harmonic phonons in HSE06 (as a correction to r2SCAN's) predicts that monoclinic Mg$_{2}$TeO$_{5}$ [No. 15] has a vibrational entropy at 298 K by HSE06 of 123.2 J/(mol K), a harmonic heat capacity at 298 K by HSE06 of 142.4 J/(mol K), a ratio of the lowest phonon gap's upper edge to its lower (1 if there is no gap) by HSE06 of 1, a highest phonon at Γ without the LO shift by HSE06 of 790 cm⁻¹, a most imaginary phonon (negative, or 0 if there is none) by HSE06 of 0 cm⁻¹ and a lowest optical phonon at Γ (negative if imaginary) by HSE06 of 152 cm⁻¹.